At the r2SCAN+rVV10 level, Ar1 Xe35 (10-10) (No. 187) shows a surface energy of 0.07 J/m^2.
At the r2SCAN+rVV10 level, a small electron polaron in molybdenum sulfoselenide (MoSeS) (No. 187) (remark: no self-trapped carrier was found) shows an E_trap of 0.00 eV.
According to DFT (r2SCAN), Ca2 Pd3 Pt1 Sn4 (No. 115) has a nearest-neighbour Pd–Sn distance of 2.60 Å, a nearest-neighbour Pt–Sn distance of 2.65 Å and a nearest-neighbour Ca–Sn distance of 3.44 Å.
According to r2SCAN+rVV10, Ba2 Mo1 O6 Zn1 (No. 225) has a volume-normalized sum of IR mode intensities from 770 to 1250 cm⁻¹ of 0.00 km/mol per Å³.
According to DFT (r2SCAN), PtIn2 (Fm-3m) (+2.25% uniaxial strain along [110], other dimensions held) has a lowest Γ-point phonon frequency excluding acoustic modes (imaginary reported as negative) of 124.9 cm^-1.
At the DFT (r2SCAN) level, Ac1 Al2 Sc1 Zn2 (No. 164) shows an ω_p of 3.83 eV, a square root of the mean-square Fermi velocity of 5.09 ×10⁵ m/s, an electrical resistivity times electron MFP of 18.3 ×10⁻¹⁶ Ω m², a lowest plasma frequency ω_p of 2.17 eV, a maximum plasma energy ħω_p of 4.44 eV and a figure of merit ρλ along the optimal transport axis of 14.1 ×10⁻¹⁶ Ω m².
According to r2SCAN+rVV10 shifted to the HSE06 gap, Br6 Ho1 Sb1 (No. 5) (remark: 4f levels left out) has a direct absorption edge (α = 1 μm⁻¹) of 3.85 eV, a calculated absorption threshold measured from the band-gap energy of 0.08 eV, a direct absorption edge (α = 10 μm⁻¹) of 3.94 eV, an α_dir(589 nm) of 0.00 per μm and an ideal solar cell efficiency for a 0.5 μm thick absorber with direct absorption only of 0.2 %.
According to r2SCAN+rVV10, TaNb2Se2S4 (P3m1) has a number of electrons in occupied 5d states per Ta atom of 3.9, a number of electrons in occupied 4d states per Nb atom of 4.0, a number of electrons in occupied 4p states per Se atom of 4.3, a centroid of the occupied Se 4p PDOS (E_F = 0) of -3.08 eV, a number of electrons in occupied 3p states per S atom of 4.4 and a centroid of the occupied S 3p PDOS (E_F = 0) of -3.18 eV.
According to hybrid DFT (HSE06), an interstitial Ni atom in Ta2O5 glass (remark: this method missed its lab check; a learned potential made the glass) has a standard deviation over sites of the vertical charge transition level above the VBM, charge +3 to +2 of 0.38 eV, a standard deviation over sites of the vertical charge transition level above the VBM, charge +2 to +1 of 0.26 eV, a standard deviation over sites of the vertical charge transition level above the VBM, charge +1 to +2 of 0.45 eV and a standard deviation over sites of the vertical charge transition level above the VBM, charge 0 to +1 of 0.57 eV.
According to DFT (r2SCAN), Al5 Hf1 Ni2 (No. 139) has an ω_p of 4.32 eV, a square root of the mean-square Fermi velocity of 6.05 ×10⁵ m/s, an electrical resistivity times electron MFP of 16.3 ×10⁻¹⁶ Ω m², a lowest plasma frequency ω_p of 2.93 eV, a maximum plasma energy ħω_p of 4.87 eV and a figure of merit ρλ along the optimal transport axis of 13.0 ×10⁻¹⁶ Ω m².
At the HSE06 + SOC level, conduction electrons in S2 Se1 Sr3 (No. 164) shows an absolute Seebeck coefficient S(T = 600 K) at doping level N = 1e+18 cm⁻³ of -581 μV K⁻¹, an absolute Seebeck coefficient S(T = 600 K) at doping level N = 1e+19 cm⁻³ of -384 μV K⁻¹, an absolute Seebeck coefficient S(T = 600 K) at doping level N = 1e+20 cm⁻³ of -195 μV K⁻¹ and an absolute Seebeck coefficient S(T = 600 K) at doping level N = 1e+21 cm⁻³ of -60 μV K⁻¹.
At the PBEsol+DMFT at 600 K, paramagnetic level, MgTi2VN4 (P2/c) (double counting: following, kelvin: 600) shows a gap in the paramagnetic DMFT spectral function of 0.0 eV.
At the hybrid DFT (HSE06) level, SrIn5Pd2 (Immm) shows an electronic DOS in a window of about ±0.4 eV centered on the Fermi energy of 0.291 states/eV per atom.
At the DFT (r2SCAN) level, Ca2LaAg2 (P4/mbm) shows an incompressibility of 38 GPa.
According to DFT (r2SCAN), Fe1 Hf1 Sn1 (No. 189) has an EFG tensor eigenvalue V_zz for Hf of 6.06 ×10²¹ V/m², an EFG asymmetry parameter η at the Hf site of 0.52, a Hf quadrupolar coupling constant C_Q (absolute value) of 494 MHz, a highest Hf NQR frequency of 103 MHz, an EFG tensor eigenvalue V_zz for Sn of 9.12 ×10²¹ V/m² and an EFG asymmetry parameter η at the Sn site of 0.32.
At the r2SCAN + SOC level, C1 Fe1 La2 Zn1 (No. 123) shows an iron orbital moment m_orb for S ∥ c of 0.051 Bohr magnetons and an orbital moment μ_L of Fe for spins parallel to the a axis of 0.031 Bohr magnetons.